Within r2SCAN+rVV10, RbNaCeS3 [P2_1/m] is found to have a hole effective mass along the b axis of 1.9 m₀ and a hole effective mass mh* at 6° to the [10−1] axis of 10 m₀. Rb3CaMg2F9 [P-3m1] was studied in r²SCAN, where its effective hole mass parallel to the ab plane equals 5.0 m₀ and its c-axis hole mass mh,c equals 5.8 m₀. CsSrScBr6 [P-31c] was studied in r2SCAN+rVV10, where its effective hole mass parallel to the ab plane equals 18 m₀ and its c-axis hole mass mh,c equals 21 m₀. Within r2SCAN+rVV10, C7H5Br2NO [P2_12_12_1] is found to have a c-axis hole mass mh,c of 4.9 m₀, a hole eff. mass (a direction) of 6.8 m₀ and a hole effective mass along the b axis of 10 m₀.